Calculated properties

formula & space group & functional & result \\
\hline
Ag3Cr(PO4)2 & C2/m, no. 12 & r²SCAN+U & average QTAIM charge of Ag 0.70 e; average QTAIM charge of Cr 2.00 e; average QTAIM charge of P 3.87 e; average QTAIM charge of O -1.48 e \\
BiMoS & C2/m, no. 12 & r²SCAN+rVV10 & average QTAIM charge of Bi -0.08 e; average QTAIM charge of Mo 0.83 e; average QTAIM charge of S -0.76 e \\
Ca3Pd4Sn2 & C2/m, no. 12 & DFT (r2SCAN) & average QTAIM charge of Ca 1.41 e; average QTAIM charge of Pd -0.98 e; average QTAIM charge of Sn -0.15 e \\
YCu2Si2 & I4/mmm, no. 139 & DFT (r2SCAN) & average QTAIM charge of Y 1.70 e; average QTAIM charge of Cu -0.33 e; average QTAIM charge of Si -0.52 e \\
Tm3Pt4 & R-3, no. 148 & DFT (r2SCAN) & average QTAIM charge of Tm 1.73 e; average QTAIM charge of Pt -1.29 e \\
Rh3ZnC & Pm-3m, no. 221 & DFT (r2SCAN) & average QTAIM charge of Rh 0.06 e; average QTAIM charge of Zn 0.56 e; average QTAIM charge of C -0.75 e \\
Ba2Mg3In4 & Cmce & DFT (r2SCAN) & average QTAIM charge of Ba 1.11 e; average QTAIM charge of Mg 1.20 e; average QTAIM charge of In -1.46 e \\
Na3Ca2NbO6 & Fddd, no. 70 & DFT (r2SCAN) & average QTAIM charge of Na 0.86 e; average QTAIM charge of Ca 1.54 e; average QTAIM charge of Nb 2.80 e; average QTAIM charge of O -1.41 e \\
LiURuO6 & P-31c, no. 163 & DFT (r2SCAN) & average QTAIM charge of Li 0.91 e; average QTAIM charge of U 3.05 e; average QTAIM charge of Ru 2.19 e; average QTAIM charge of O -1.02 e \\
La2MnRh3Ge4 & P-4m2 & DFT (r2SCAN) & average QTAIM charge of La 1.55 e; average QTAIM charge of Mn 0.59 e; average QTAIM charge of Rh -0.69 e; average QTAIM charge of Ge -0.40 e \\
Na2LiBiMg2O6 & C2/m, no. 12 & DFT (r2SCAN) & average QTAIM charge of Na 0.86 e; average QTAIM charge of Li 0.91 e; average QTAIM charge of Bi 2.51 e; average QTAIM charge of Mg 1.75 e; average QTAIM charge of O -1.44 e \\
CaY2Se3 & P-3m1, no. 164 & DFT (r2SCAN) & average QTAIM charge of Ca 1.47 e; average QTAIM charge of Y 1.70 e; average QTAIM charge of Se -1.62 e \\
KLi2AgI4 & I-42m, no. 121 & r²SCAN+rVV10 & average QTAIM charge of K 0.83 e; average QTAIM charge of Li 0.91 e; average QTAIM charge of Ag 0.32 e; average QTAIM charge of I -0.74 e \\
Nb2IrPd2 & Immm & DFT (r2SCAN) & average QTAIM charge of Nb 1.25 e; average QTAIM charge of Ir -1.31 e; average QTAIM charge of Pd -0.60 e \\
Cu3Se8 & R-3 & DFT (r2SCAN) & average QTAIM charge of Cu 0.54 e; average QTAIM charge of Se -0.20 e \\
YPt2Sn & P63/mmc, no. 194 & DFT (r2SCAN) & average QTAIM charge of Y 1.84 e; average QTAIM charge of Pt -1.23 e; average QTAIM charge of Sn 0.62 e \\